When a Cr-for-Mg substitution ($\mathrm{Cr_{Mg}}$) in BiMgVO$_{5}$ (P2$_{1}$/c) is calculated with r2SCAN with HSE06 band edges (remark: further charges may be stable), the unpaired electrons (charge +3) is 1, the unpaired electrons (charge +2) is 2, the unpaired electrons (charge +1) is 3 and the unpaired electrons (charge 0) is 4.
When a F-for-O substitution ($\mathrm{F_{O}}$) in beta-V$_{2}$O$_{5}$ (crystallographic site 2e, x/a = 0.68, y/b = 0.25, z/c = 0.0) is calculated with r2SCAN+rVV10 with HSE06 band edges (remark: further charges may be stable), the unpaired electrons (charge +1) is 0.00 and the unpaired electrons (charge 0) is 1.
When a vacancy on the N sublattice (VN) in C$_{6}$H$_{4}$Ag$_{2}$N$_{8}$ (Pna2$_{1}$) (on the 4a site, fractional coordinates 0.15, 0.28, 0.47) is calculated with r2SCAN+rVV10 with HSE06 band edges (remark: further charges may be stable; Its formation energy is below zero at every Fermi level, so either the crystal takes up this defect in bulk, or a competing phase that would limit it isn't listed), the unpaired electrons (charge +1) is 0.00 and the unpaired electrons (charge 0) is 1.
When a native O interstitial ($\mathrm{O_{i}}$) in orthorhombic Cs$_{2}$SO$_{4}$ is calculated with r2SCAN with HSE06 band edges, the unpaired electrons (charge +1) is 1, the unpaired electrons (charge 0) is 0.00, the unpaired electrons (charge -1) is 1 and the unpaired electrons (charge -2) is 0.00.
We ran r2SCAN with HSE06 band edges on a vacancy on the Ge sublattice (VGe) in FeSi-type RuGe and found that its unpaired electrons (charge 0) is 0.00 and its unpaired electrons (charge -1) is 1.
We ran r2SCAN with HSE06 band edges on Sr on In's site in Sr2InTaO6 (P21/c) (remark: further charges may be stable) and found that its unpaired electrons (charge +1) is 0.00, its unpaired electrons (charge 0) is 1 and its unpaired electrons (charge -1) is 0.00.
When P vacancy in Ca6Sb2AsP (P21/c) is calculated with r2SCAN+rVV10 with HSE06 band edges (remark: further charges may be stable), the unpaired electrons (charge +3) is 0.00, the unpaired electrons (charge +2) is 1 and the unpaired electrons (charge +1) is 0.00.
When Nb on Mg's site in Ba3MgNb2O9 (P-3m1) is calculated with r2SCAN with HSE06 band edges (remark: further charges may be stable), the unpaired electrons (charge +3) is 0.00 and the unpaired electrons (charge 0) is 3.
We ran r2SCAN with HSE06 band edges on a La-for-Sr substitution (LaSr) in Sr$_{4}$Nb$_{2}$O$_{9}$ (P6$_{3}$/m) (crystallographic site 2b, atomic coordinates (0, 0, 0)) (remark: further charges may be stable) and found that its unpaired electrons (charge +1) is 0.00 and its unpaired electrons (charge 0) is 1.
When a K-for-Ba substitution (KBa) in Ba$_{3}$Nb$_{2}$O$_{2}$(PO$_{4}$)$_{4}$ (P-1) (2i position, fractional coordinates 0.51, 0.77, 0.41) is calculated with r2SCAN with HSE06 band edges (remark: further charges may be stable), the unpaired electrons (charge 0) is 1 and the unpaired electrons (charge -1) is 0.00.
When the H interstitial ($\mathrm{H_{i}}$) in γ-Ca$_{2}$GeO$_{4}$ is calculated with r2SCAN with HSE06 band edges, the unpaired electrons (charge +1) is 0.00, the unpaired electrons (charge 0) is 1 and the unpaired electrons (charge -1) is 0.00.
We ran r2SCAN+rVV10 with HSE06 band edges on a Li-for-B substitution (LiB) in h-BN and found that its unpaired electrons (charge 0) is 2, its unpaired electrons (charge -1) is 1 and its unpaired electrons (charge -2) is 0.00.
We ran r2SCAN+rVV10 with HSE06 band edges on a N-for-Se substitution (NSe) in AgCu$_{2}$TaSe$_{4}$ (P-42m) (remark: further charges may be stable) and found that its unpaired electrons (charge 0) is 1 and its unpaired electrons (charge -1) is 0.00.
When a native Si interstitial ($\mathrm{Si_{i}}$) in sinoite (Si$_{2}$ON$_{2}$) is calculated with r2SCAN with HSE06 band edges, the unpaired electrons (charge +3) is 1, the unpaired electrons (charge +2) is 0.00, the unpaired electrons (charge +1) is 1, the unpaired electrons (charge 0) is 0.00, the unpaired electrons (charge -1) is 1 and the unpaired electrons (charge -2) is 0.00.
When C on N's site in wurtzite InN (P63mc) is calculated with r2SCAN with HSE06 band edges (remark: further charges may be stable), the unpaired electrons (charge 0) is 1.
When F on O's site in SrO2 (Pnma) (site 4c at 0.37 0.25 0.57) is calculated with r2SCAN with HSE06 band edges (remark: further charges may be stable), the unpaired electrons (charge 0) is 1 and the unpaired electrons (charge -1) is 0.00.
When Sr on Ga's site in SrGa2O4 (P21) (site 2a at 0.27 0.34 0.2) is calculated with r2SCAN with HSE06 band edges (remark: further charges may be stable), the unpaired electrons (charge 0) is 1 and the unpaired electrons (charge -1) is 0.00.
When a magnesium vacancy defect (Vac_Mg) in tetragonal Cu2MgSiTe4 (No. 121) is calculated with r2SCAN+rVV10 with HSE06 band edges (remark: further charges may be stable), the unpaired electrons (charge -1) is 1 and the unpaired electrons (charge -2) is 0.00.
When a Cr-for-Zr substitution (CrZr) in SrZrO$_{3}$ (Pnma) is calculated with r2SCAN with HSE06 band edges, the unpaired electrons (charge +2) is 0.00, the unpaired electrons (charge +1) is 1, the unpaired electrons (charge 0) is 2 and the unpaired electrons (charge -1) is 3.
We ran r2SCAN with HSE06 band edges on a Cl-for-O substitution (ClO) in orthorhombic LaTaO$_{4}$ (on the 4a site, fractional coordinates 0, 0.09, 0.58) (remark: further charges may be stable; The perfect crystal gains by a distortion that a defect or a carrier set off in another calculation, so it is probably unstable at 0 K, and these numbers are for the undistorted form) and found that its unpaired electrons (charge +1) is 0.00 and its unpaired electrons (charge 0) is 1.
When the Ta interstitial ($\mathrm{Ta_{i}}$) in cubic GaAs is calculated with r2SCAN with HSE06 band edges, the unpaired electrons (charge +2) is 3 and the unpaired electrons (charge 0) is 1.
When a Sb-for-Sn substitution (SbSn) in ordered BeSn$_{0.5}$Ge$_{0.5}$P$_{2}$ (I-4) is calculated with r2SCAN with HSE06 band edges (remark: further charges may be stable), the unpaired electrons (charge +1) is 0.00 and the unpaired electrons (charge 0) is 1.